Calculated properties

Al5AsSb4 (Cm) by AM05 → unit cell volume 563.1 Å³, number of formula units Z 2, volume per atom 28.15 Å³
Au2In2BiSb (R3m, No. 160) by SevenNet-l3i5 (machine-learned potential) → cell volume V (hexagonal axes, 18 atoms) 480.4 Å³, volume per atom 26.69 Å³
LiZrRuSb (F-43m) by PBE → unit-cell volume 268.2 Å³, number of formula units Z 4, volume per atom 16.76 Å³
CsRb4I2Cl3 (Immm, No. 71) by PBEsol → conventional cell volume 833.4 Å³, number of atoms in the cell 20